Simulation summary

Calculations on dinickel phosphide in #189 with vdW-DF3-opt2 yield a net moment of 0.00 μB/atom.